Simulation summary

According to r2SCAN, orthorhombic ordered TiTa₀.₅Nb₀.₅C₂ in Pmmm, #47 has a unit cell volume (8 atoms) of 85.57 Å³.
According to r2SCAN, orthorhombic Ti₂CaO₅ in Pnma, #62 has a unit cell volume of 440.3 Å³ and a number of atoms in the cell of 32.
At the PBEsol level, Ruddlesden-Popper Ba2ZrO4 in I4/mmm shows a unit cell volume of 231.9 Å³ and a number of formula units Z of 2.
At the LDA level, tetragonal PdPtFeV in I4̄m2, #119 (remark: doubtful) shows a unit cell volume of 104.1 Å³ and a number of atoms in the cell of 8.
At the PET-MAD-S 1.6+D3(BJ) (machine-learned potential) level, monoclinic ordered InSe₀.₅S₀.₅ in Cm, #8 shows a unit cell volume (8 atoms) of 221.3 Å³.
At the r²SCAN+U level, cubic ScFeCs₂O₄ in F4̄3m, #216 shows a unit cell volume of 680.0 Å³, a number of atoms in the cell of 32 and a volume per atom of 21.25 Å³.
At the PBEsol level, gray antimony (Sb) shows a unit cell volume (hexagonal axes) of 179.4 Å³ and a number of atoms in the cell of 6.
According to LDA, MoPtTe4 in P-3m1 has a unit cell volume (Z = 1) of 143.4 Å³.
At the rev-vdW-DF2 level, trigonal VMo₂Se₂Te₄ in P3m1, #156 shows a unit cell volume (Z = 1) of 218.5 Å³ and a volume per atom of 24.27 Å³.
According to r2SCAN, hexagonal ZnCuAgY₃Al₃ in P6̄, #174 has a unit cell volume (Z = 1) of 181.1 Å³ and a volume per atom of 20.12 Å³.
At the PBE level, cubic BeRu₂Nb in Fm3̄m, #225 shows a unit cell volume of 219.2 Å³ and a number of atoms in the cell of 16.
At the HSE06 level, orthorhombic ZrCuNaSe₃ in Cmcm, #63 shows a unit cell volume (24 atoms) of 534.5 Å³.
At the PET-OMat-S (machine-learned potential) level, trigonal CdAgLaP₂ in P3m1, #156 shows a unit cell volume (5 atoms) of 113.5 Å³.
At the vdW-DF2 level, monoclinic In₃Zn₃As₂PTe₃ in Cm, #8 shows a unit cell volume (Z = 2) of 762.0 Å³.
At the LDA level, cubic ordered Ga₀.₈₇₅Al₀.₁₂₅ in Fm3̄m, #225 shows a unit cell volume of 540.5 Å³, a number of atoms in the cell of 32 and a volume per atom of 16.89 Å³.
According to r2SCAN, Pt2HfIn in Fm-3m has a unit cell volume (16 atoms) of 285.1 Å³.
At the r²SCAN+rVV10 level, Ta2S9 in P-1 shows a unit cell volume (Z = 2) of 490.4 Å³.
According to r2SCAN, BaRhSi in Pnma has a unit cell volume (Z = 4) of 331.0 Å³ and a volume per atom of 27.58 Å³.
At the r²SCAN+rVV10 level, triclinic USe₂I₂ in P1̄, #2 shows a unit cell volume (Z = 2) of 354.9 Å³ and a volume per atom of 35.49 Å³.
According to SevenNet-0 (machine-learned potential), tetragonal AuNa₂ in I4/mcm, #140 has a unit cell volume (12 atoms) of 311.2 Å³.
At the PBEsol level, tetragonal Ga₂AgPt₃ in P4/mmm, #123 shows a unit cell volume (Z = 1) of 89.69 Å³.
According to PBEsol, CdPb3S2Se2 in I4/mmm has a unit cell volume of 410.1 Å³, a number of atoms in the cell of 16 and a volume per atom of 25.63 Å³.
According to r²SCAN+rVV10, TlCu2AsS4 in I-42m has a unit cell volume (Z = 2) of 331.8 Å³.
According to PBEsol+D3, trigonal TlNaS in P3m1, #156 has a unit cell volume of 77.32 Å³ and a number of formula units Z of 1.
At the r²SCAN+rVV10 level, CsTiO(NO3)3 in P21 shows a unit cell volume (Z = 2) of 449.4 Å³.
At the PBEsol level, tetragonal PbIn₂ZnSr in I4mm, #107 shows a unit cell volume of 269.6 Å³, a number of atoms in the cell of 10 and a volume per atom of 26.96 Å³.
At the r2SCAN level, cubic Al₃Sc₂Nd₃O₁₂ in Ia3̄d, #230 shows a unit cell volume of 1994 Å³, a number of formula units Z of 8 and a volume per atom of 12.46 Å³.
At the r2SCAN level, orthorhombic CuPd₈V₂ in Immm, #71 shows a unit cell volume of 324.5 Å³ and a number of formula units Z of 2.
At the PET-OMat-S (machine-learned potential) level, cubic lead(II) oxide in P2₁3, #198 shows a unit cell volume of 166.8 Å³ and a number of atoms in the cell of 8.
According to PET-OMAD-S (machine-learned potential), tetragonal Ru₂MoSc₃ in P4/mmm, #123 has a unit cell volume (Z = 1) of 99.06 Å³.
According to HSE06, hexagonal AgCs₃Te in P6₃/m, #176 has a unit cell volume (Z = 2) of 505.1 Å³.
At the PBE level, tetragonal InCu in P4/mmm, #123 shows a unit cell volume of 35.51 Å³ and a number of atoms in the cell of 2.